Ba2Au3Zn2 in Cmcm / DFT-r2SCAN / energy above the hull (EAH): 25 meV/atom / E_coh per atom: 3.08 eV/atom / N(EF): 0.51 per eV per atom / unrenormalised electronic heat capacity coefficient: 8.33 mJ/(mol K²) / crystallographic density Dx: 9.22 g/cm^3 / energy of formation including the spin-orbit interaction: -0.609 eV/atom